Crystal & Symmetry & Functional & Cell volume [Å³] & Number of atoms in the cell & Volume per atom [Å³] \\
\hline
Ca2Si3 & C2/m & DFT-r2SCAN & 231.6 & 10 & 23.16 \\